DFT results

Crystal	Symmetry	System	Method	Remark	Result
BaAg2PdF6	C2/m, no. 12	F self-interstitial (F_i)	r2SCAN with HSE06 band edges	further charges may be stable	zero phonon line (electron capture at charge 0) 1.96 eV; relaxation energy (electron capture at charge 0) 1.00 eV; mean phonon energy (electron capture at charge 0) 39 meV; lower bound on the Huang Rhys factor (electron capture at charge 0) 25.3; classical barrier to nonradiative capture (electron capture at charge 0) 0.23 eV; emission peak if radiative (electron capture at charge 0) 0.96 eV
BaSr2As2	P-3m1, no. 164	As self-interstitial (As_i)	r2SCAN+rVV10 with HSE06 band edges	-	zero phonon line (electron capture at charge 0) 1.07 eV; relaxation energy (electron capture at charge 0) 0.30 eV; mean phonon energy (electron capture at charge 0) 17 meV; lower bound on the Huang Rhys factor (electron capture at charge 0) 17.7; classical barrier to nonradiative capture (electron capture at charge 0) 0.50 eV; emission peak if radiative (electron capture at charge 0) 0.77 eV
wurtzite GaN	P63mc	Li on Ga's site	DD-RSH-CAM	-	zero phonon line (electron capture at charge -1) 1.94 eV; relaxation energy (electron capture at charge -1) 0.76 eV; mean phonon energy (electron capture at charge -1) 56 meV; lower bound on the Huang Rhys factor (electron capture at charge -1) 13.6; classical barrier to nonradiative capture (electron capture at charge -1) 0.45 eV; emission peak if radiative (electron capture at charge -1) 1.17 eV
Ba5Pt2O9	P321	K on Ba's site, site 2d at 1/3 2/3 0.25	r2SCAN with HSE06 band edges	further charges may be stable	zero phonon line (electron capture at charge 0) 2.83 eV; relaxation energy (electron capture at charge 0) 0.65 eV; mean phonon energy (electron capture at charge 0) 60 meV; lower bound on the Huang Rhys factor (electron capture at charge 0) 10.8; classical barrier to nonradiative capture (electron capture at charge 0) 1.84 eV; emission peak if radiative (electron capture at charge 0) 2.19 eV
chalcopyrite In0.5Ga0.5As	-	As-on-In antisite defect (As_In)	r2SCAN+rVV10 with HSE06 band edges	-	zero phonon line (hole capture at charge 0) 0.55 eV; relaxation energy (hole capture at charge 0) 0.12 eV; mean phonon energy (hole capture at charge 0) 23 meV; lower bound on the Huang Rhys factor (hole capture at charge 0) 5.3; classical barrier to nonradiative capture (hole capture at charge 0) 0.38 eV; emission peak if radiative (hole capture at charge 0) 0.43 eV
yttrium aluminum garnet (Y3Al5O12)	-	Cr dopant on an Al site (Cr_Al), site 16a at 0 0 0	DD-RSH-CAM	-	zero phonon line (electron capture at charge +1) 6.18 eV; relaxation energy (electron capture at charge +1) 1.13 eV; mean phonon energy (electron capture at charge +1) 90 meV; lower bound on the Huang Rhys factor (electron capture at charge +1) 12.7; classical barrier to nonradiative capture (electron capture at charge +1) 5.61 eV; emission peak if radiative (electron capture at charge +1) 5.05 eV
monoclinic Na3ScF6	-	S dopant on a F site (S_F), site 4e at 0.25 0.71 0.42	r2SCAN with HSE06 band edges	further charges may be stable	zero phonon line (hole capture at charge -1) 4.97 eV; relaxation energy (hole capture at charge -1) 1.71 eV; mean phonon energy (hole capture at charge -1) 46 meV; lower bound on the Huang Rhys factor (hole capture at charge -1) 36.9; classical barrier to nonradiative capture (hole capture at charge -1) 1.55 eV; emission peak if radiative (hole capture at charge -1) 3.26 eV
c-In2O3	-	Cu at an interstitial site (Cu_i)	DD-RSH-CAM	-	zero phonon line (hole capture at charge +1) 3.11 eV; relaxation energy (hole capture at charge +1) 1.28 eV; mean phonon energy (hole capture at charge +1) 54 meV; lower bound on the Huang Rhys factor (hole capture at charge +1) 24.0; classical barrier to nonradiative capture (hole capture at charge +1) 0.65 eV; emission peak if radiative (hole capture at charge +1) 1.83 eV
Sb2S3	P-1, no. 2	Al dopant on a Sb site (Al_Sb), site 2i at 0.42 0.7 0.66	r2SCAN+rVV10 with HSE06 band edges	further charges may be stable	zero phonon line (hole capture at charge -1) 1.49 eV; relaxation energy (hole capture at charge -1) 0.75 eV; mean phonon energy (hole capture at charge -1) 13 meV; lower bound on the Huang Rhys factor (hole capture at charge -1) 57.8; classical barrier to nonradiative capture (hole capture at charge -1) 0.18 eV; emission peak if radiative (hole capture at charge -1) 0.74 eV
PtOF2	Pca2_1, no. 29	Cl dopant on an O site (Cl_O)	r2SCAN+rVV10 with HSE06 band edges	further charges may be stable	zero phonon line (hole capture at charge 0) 1.57 eV; relaxation energy (hole capture at charge 0) 0.21 eV; mean phonon energy (hole capture at charge 0) 49 meV; lower bound on the Huang Rhys factor (hole capture at charge 0) 4.2; classical barrier to nonradiative capture (hole capture at charge 0) 2.25 eV; emission peak if radiative (hole capture at charge 0) 1.36 eV
Cd3(AsO4)2	P2_1/c, no. 14	N dopant on an O site (N_O), site 4e at 0.08 0.57 0.67	r2SCAN with HSE06 band edges	further charges may be stable	zero phonon line (hole capture at charge -1) 2.09 eV
CaV2O6	C2/m, no. 12	vacant O site (Va_O), site 4i at 0.09 0 0.73	r2SCAN with HSE06 band edges	further charges may be stable	zero phonon line (electron capture at charge +2) 2.26 eV; relaxation energy (electron capture at charge +2) 1.00 eV; mean phonon energy (electron capture at charge +2) 50 meV; lower bound on the Huang Rhys factor (electron capture at charge +2) 20.0; classical barrier to nonradiative capture (electron capture at charge +2) 0.40 eV; emission peak if radiative (electron capture at charge +2) 1.26 eV
Ca3Al2As4	C2/c, no. 15	vacant As site (Va_As), site 8f at 0.15 0.09 0.94	r2SCAN with HSE06 band edges	further charges may be stable	zero phonon line (hole capture at charge 0) 1.00 eV; relaxation energy (hole capture at charge 0) 0.38 eV; mean phonon energy (hole capture at charge 0) 25 meV; lower bound on the Huang Rhys factor (hole capture at charge 0) 15.4; classical barrier to nonradiative capture (hole capture at charge 0) 0.24 eV; emission peak if radiative (hole capture at charge 0) 0.61 eV
AgGa3As2Se2	P-4m2, no. 115	Mn dopant on a Ga site (Mn_Ga), site 2f at 0.5 0.5 0.26	r2SCAN with HSE06 band edges	-	zero phonon line (electron capture at charge 0) 0.65 eV; relaxation energy (electron capture at charge 0) 0.11 eV; emission peak if radiative (electron capture at charge 0) 0.54 eV; emission width at 300 K (electron capture at charge 0) 0.18 eV
MgZn2Se3	Cc, no. 9	vacant Se site (Va_Se), site 4a at 0.39 0.08 0.13	r2SCAN with HSE06 band edges	further charges may be stable	zero phonon line (electron capture at charge +1) 1.57 eV; relaxation energy (electron capture at charge +1) 1.34 eV; mean phonon energy (electron capture at charge +1) 11 meV; lower bound on the Huang Rhys factor (electron capture at charge +1) 120.9; classical barrier to nonradiative capture (electron capture at charge +1) 0.01 eV
m-ZrO2	-	Ti at an interstitial site (Ti_i)	HSE06 hybrid DFT	-	zero phonon line (electron capture at charge +4) 2.83 eV; relaxation energy (electron capture at charge +4) 1.20 eV; mean phonon energy (electron capture at charge +4) 72 meV; lower bound on the Huang Rhys factor (electron capture at charge +4) 16.7; classical barrier to nonradiative capture (electron capture at charge +4) 0.55 eV; emission peak if radiative (electron capture at charge +4) 1.63 eV